Simulation summary

La2YCu6 in P6/mmm was studied in DFT-r2SCAN, where its copper 3d occupation number per atom equals 9.7 and its normalized first moment of the occupied Cu 3d projected density of states about EF equals -3.21 eV. Within PET-OMAD-S (machine-learned potential), GaAlCd4Mg2 in C2/m ((2,2) superlattice) is found to have a formation energy per atom of -0.03 eV atom⁻¹. Within DFT-HSE06, BiBa2KO5 in Immm is found to have a theoretical energy band gap of 2.95 eV. Mg2Sr2P3 in C2/m was studied in HSE06 with spin–orbit coupling, where its σ/τ (undoped, 600 K) equals 0.00016 ×10¹⁸ per Ω m s and its σ/τ (undoped, 900 K) equals 0.0092 ×10¹⁸ per Ω m s. CuCaF4 in I41/a was studied in r2SCAN shifted to the HSE06 gap, where its threshold energy for direct absorption of 1 per micrometer equals 5.29 eV, its theoretical absorption onset relative to the band gap equals 0.00 eV, its threshold energy for direct absorption of 10 per micrometer equals 5.31 eV, its coefficient of direct absorption for 589 nm light equals 0.00 per μm and its ideal solar cell efficiency for a 0.5 μm thick absorber with direct absorption only equals 0.0 %. WCu11Y12O28 in P1 was studied in r2SCAN+U, where its G equals 38 GPa and its Young modulus equals 103 GPa. MoSc2BiO8 in Cmmm was studied in DFT-r2SCAN, where its visible light transmission (VLT) through a 10 nm film equals 77 %, its spectral width of the hyperbolic regime equals 1.08 eV and its avg. Im ε_inter for λ from 800 to 2500 nm equals 0.01. Bismuth on the yttrium site (Bi_Y) in BiY3O7 in P-1 (2i position, fractional coordinates 0.46, 0.99, 0.25) was studied in r2SCAN with HSE06 band edges (remark: further charges may be stable), where its number of singly occupied orbitals in the +2 charge state equals 0.00, its number of singly occupied orbitals in the +1 charge state equals 1 and its number of singly occupied orbitals in the 0 charge state equals 0.00.